Simulation summary

crystal	space group	system	functional	result
β-potassium tetrafluoroargentate(II)	-	-	hybrid DFT (HSE06)	calculated band gap E_g 3.00 eV
tetragonal BaAu4Al4	I4/m, #87	-	DFT (r2SCAN)	bulk resistivity times mean free path along the axis where the product is largest 44.4 ×10⁻¹⁶ Ω m²
AlGaAs2 (001) covered by ScCu2Ga	-	-	DFT (r2SCAN)	energy per unit interface area 0.19 J/m^2
trirutile zinc tantalate	-	n-type conduction	r²SCAN + SOC	thermoelectric power at 300 K and a carrier density of 1e+18 cm⁻³ -694 μV/K; thermoelectric power at 300 K and a carrier density of 1e+19 cm⁻³ -496 μV/K; thermoelectric power at 300 K and a carrier density of 1e+20 cm⁻³ -298 μV/K; thermoelectric power at 300 K and a carrier density of 1e+21 cm⁻³ -109 μV/K
rhombohedral CaAg2SnBr6	R-3, #148	-	r²SCAN+rVV10	E_above_hull 36 meV atom⁻¹; cohesive energy 3.17 eV atom⁻¹; density 4.75 g/cm³; heat of formation with spin-orbit effects included -1.070 eV atom⁻¹
Cs2CaMgP2	P-4m2	-	r²SCAN+rVV10	E_above_hull 22 meV atom⁻¹; cohesive energy 3.00 eV atom⁻¹; density 3.49 g/cm³
PdAgZn4	C2/m	-	DFT (r2SCAN)	real part of the dielectric constant at a wavelength of 633 nm -16; ε″(633 nm) 12
monoclinic MnNbVO6	Cm, #8	-	r²SCAN+U	elastic constant C44 39.9 GPa; elastic constant C55 64.4 GPa; elastic constant C66 51.0 GPa; elastic constant C15 10.8 GPa; elastic constant C25 -16.4 GPa; elastic constant C35 -16.1 GPa
tetragonal Sc4WMn5	P4/mmm, #123	spins ferromagnetic	hybrid DFT (HSE06)	density of states within about 0.4 eV of the Fermi energy 0.461 states/eV per atom; spin polarization near the Fermi level -18.50 %; maximum atom-resolved spin moment 3.870 μ_B
orthorhombic Y6RuRh5 (100) surface	Cmmm, #65	Y6RuRh5 termination above Y6RuRh5	DFT (r2SCAN)	outward displacement of the outermost Y atoms relative to the slab centre 0.06 angstrom; outward displacement of the outermost Ru atoms relative to the slab centre -0.20 angstrom; outward displacement of the outermost Rh atoms relative to the slab centre -0.21 angstrom
monoclinic Zn(H2PO4)2·2H2O	P2_1/c, #14	-	r²SCAN+rVV10	average volume per atom 8.7 Å3/atom
trigonal CaAl12Si4O27	P-3, #147	n-type conduction	r²SCAN + SOC	thermoelectric power at 600 K and a carrier density of 1e+18 cm⁻³ -479 μV/K; thermoelectric power at 600 K and a carrier density of 1e+19 cm⁻³ -284 μV/K; thermoelectric power at 600 K and a carrier density of 1e+20 cm⁻³ -108 μV/K